- MgPtZn11 (C2/m): r2SCAN permittivity at 633 nm (ε1) -21, permittivity at 633 nm (ε2) 27
- Sc₃BC₃ (P4/mmm): r2SCAN volume 12.3 Å³/atom
- Na₂U₃Po₆ (C2/m): r²SCAN+rVV10 plasma frequency 1.94 eV, rms Fermi velocity 3.45 ×10⁵ m/s, resistivity times mean free path 47.4 ×10⁻¹⁶ Ω m², lowest plasma frequency 0.36 eV, highest plasma frequency 2.37 eV, resistivity times mean free path along best axis 31.9 ×10⁻¹⁶ Ω m²
- Pd₅Bi₂ (C2/m): r2SCAN states at the Fermi level per eV per atom of its element (Pd 4d) 0.29, states at the Fermi level per eV per atom of its element (Bi 6s) 0.059, states at the Fermi level per eV per atom of its element (Bi 6p) 0.44
- CoIrPd (Pmmn): r2SCAN formation energy 0.07 eV/atom
- Hf₃Si₂ (P4/mbm): r2SCAN unscreened plasma energy of free electrons 3.58 eV, least unscreened plasma energy over polarisations 3.32 eV, lowest plasmon 18.75 eV, sunlight absorbed by an opaque piece 48 %, daylight through a 10 nm film 26 %, width of hyperbolic range 0.00 eV
- Ta₇C (C2/m): r2SCAN formation energy -0.22 eV/atom
- Ba6PtRu2O12Cl2 (P-3m1): r2SCAN energy above hull 1 meV/atom, cohesive energy 5.19 eV/atom, density 5.54 g/cm³, formation energy with spin-orbit coupling -2.269 eV/atom